ZnCdSr$_2$O$_2$S$_2$ (P3m1); r2SCAN; hull distance: 4 meV/atom; cohesive energy per atom: 4.19 eV atom⁻¹; mass per unit volume: 4.57 g/cc
trigonal indium sulfide; r2SCAN+rVV10; hull distance: 34 meV/atom; cohesive energy per atom: 3.64 eV atom⁻¹; mass per unit volume: 4.78 g/cc; vs measured: density = 4.8 g/cm³ (γ, layered, stabilised with Sb); In2S3 (I41/amd): cohesive energy = 3.45 eV per atom (heats of formation)
NaFe$_3$S$_2$O$_{14}$H$_6$ (C2); r2SCAN+U; hull distance: 0.0 meV/atom; mass per unit volume: 3.14 g/cc; vs measured: NaFe3S2O14H6 (natrojarosite, R-3m): density = 3.18 g/cm³
C$_{16}$H$_{16}$Se$_4$ (P2$_1$/c); r2SCAN+rVV10; hull distance: 373 meV/atom; cohesive energy per atom: 4.53 eV atom⁻¹; mass per unit volume: 2.15 g/cc
InNi$_2$SeS$_2$ (Cc); r2SCAN; hull distance: 88 meV/atom; cohesive energy per atom: 3.83 eV atom⁻¹; mass per unit volume: 5.13 g/cc
WCa$_2$N$_3$ (P$\bar{1}$); r2SCAN; hull distance: 99 meV/atom; cohesive energy per atom: 5.53 eV atom⁻¹; mass per unit volume: 5.55 g/cc; formation energy with SOC: -1.109 eV atom⁻¹
C$_7$H$_3$ClN$_4$ (P2$_1$/c); r2SCAN+rVV10; hull distance: 394 meV/atom; cohesive energy per atom: 5.27 eV atom⁻¹; mass per unit volume: 1.65 g/cc
calcium chromate(V) (C2); r2SCAN+U; hull distance: 52 meV/atom; mass per unit volume: 3.61 g/cc
AlLiRb$_2$P$_2$ (Ibam); r2SCAN+rVV10; hull distance: 0.0 meV/atom; cohesive energy per atom: 3.12 eV atom⁻¹; mass per unit volume: 3.03 g/cc
ZrSc$_2$Cs$_2$S$_6$ (C2/m); r2SCAN+rVV10; hull distance: 0.0 meV/atom; cohesive energy per atom: 5.14 eV atom⁻¹; mass per unit volume: 3.55 g/cc
Nb$_3$SeIBr$_3$Cl$_3$ (P3m1); r2SCAN+rVV10; hull distance: 0.0 meV/atom; cohesive energy per atom: 4.29 eV atom⁻¹; mass per unit volume: 4.90 g/cc; formation energy with SOC: -1.299 eV atom⁻¹
C$_4$H$_{12}$BKO$_{12}$Sr (P1); r2SCAN+rVV10; hull distance: 69 meV/atom; cohesive energy per atom: 4.66 eV atom⁻¹; mass per unit volume: 2.30 g/cc